orthorhombic Sc₂SnO₅ (Cmcm) by rigid-ion Morse (force field) -> cell volume (32 atoms) 427.9 Å³
tetragonal CuZn₄O₅ (I4̄) by r²SCAN+U -> cell volume 232.8 Å³, number of formula units Z 2, volume per atom 11.64 Å³